DFT results

| formula | method | remark | result |
|---|---|---|---|
| 2D heterostructure In2Se3-tet/SnSb₂Te₄ | r2SCAN+rVV10 with HSE06 band edges | this method failed a lab check: barrier for holes | VBM of SnSb₂Te₄ relative to In₂Se₃-tet 0.490 eV |
| 2D heterostructure SnSe₂/GaTe | r2SCAN+rVV10 with HSE06 band edges | this method failed a lab check: barrier for holes | VBM of GaTe relative to SnSe₂ 0.769 eV |
| 2D heterostructure MoSe₂/MoS₂ | r2SCAN+rVV10 with HSE06 band edges | this method failed a lab check: barrier for holes | VBM of MoS₂ relative to MoSe₂ -0.615 eV |
| 2D heterostructure MgPSe₃/SnSe₂ | r2SCAN+rVV10 with HSE06 band edges | this method failed a lab check: barrier for holes | VBM of SnSe₂ relative to MgPSe₃ 0.117 eV |
| 2D heterostructure TeO₂/BiOBr | r2SCAN+rVV10 with HSE06 band edges | this method failed a lab check: barrier for holes | VBM of BiOBr relative to TeO₂ -1.33 eV |
| 2D heterostructure GaSe/SnSe₂ | r2SCAN+rVV10 with HSE06 band edges | this method failed a lab check: barrier for holes | VBM of SnSe₂ relative to GaSe -0.140 eV |
| 2D heterostructure HfS₂/Bi₂Te₂Se | r2SCAN+rVV10 with HSE06 band edges | this method failed a lab check: barrier for holes | VBM of Bi₂Te₂Se relative to HfS₂ 1.164 eV |
| 2D heterostructure HfSe₂/MoTe₂ | r2SCAN+rVV10 with HSE06 band edges | this method failed a lab check: barrier for holes | VBM of MoTe₂ relative to HfSe₂ 0.716 eV |
| 2D heterostructure WTe₂/phosphorene | r2SCAN+rVV10 with HSE06 band edges | this method failed a lab check: barrier for holes | VBM of phosphorene relative to WTe₂ -0.573 eV |
| PdSe2 on PtS2 | r2SCAN+rVV10 with HSE06 band edges | this method failed a lab check: barrier for holes | VBM of PtS₂ relative to PdSe₂ -0.820 eV |
| 2D heterostructure PbI₂/MoₓW₁₋ₓS₂ (x = 0.25) | r2SCAN+rVV10 with HSE06 band edges | this method failed a lab check: barrier for holes | VBM of Mo₀.₂₅W₀.₇₅S₂ relative to PbI₂ 0.831 eV |
| 2D heterostructure WSSe/phosphorene | r2SCAN+rVV10 with HSE06 band edges | this method failed a lab check: barrier for holes | VBM of phosphorene relative to WSSe -0.127 eV |
| 2D heterostructure MoₓW₁₋ₓSe₂ (x = 0.25)/MoSe₂ | r2SCAN+rVV10 with HSE06 band edges | this method failed a lab check: barrier for holes | VBM of MoSe₂ relative to Mo₀.₂₅W₀.₇₅Se₂ -0.287 eV |
| 2D heterostructure HfNCl/TeO₂ | r2SCAN+rVV10 with HSE06 band edges | this method failed a lab check: barrier for holes | VBM of TeO₂ relative to HfNCl 0.865 eV |
| 2D heterostructure HfSeS/PdSe₂ | r2SCAN+rVV10 with HSE06 band edges | this method failed a lab check: barrier for holes | VBM of PdSe₂ relative to HfSeS 0.133 eV |
| 2D heterostructure PtTeSe/SnS | r2SCAN+rVV10 with HSE06 band edges | this method failed a lab check: barrier for holes | VBM of SnS relative to PtTeSe 0.125 eV |